| crystal | symmetry | system | method | result |
|---|---|---|---|---|
| Au$_{2}$SSe$_{3}$Y$_{6}$ | C2/m | - | r²SCAN | DOS at E$_{F}$ 0.46 per eV per atom |
| KO$_{2}$Sc | R-3m | (10-14) face | band alignment in G0W0 (on r²SCAN's bands) | surface ionisation potential of the most stable crystal face from one-shot GW 5.59 eV; surface G0W0 electron affinity -0.72 eV |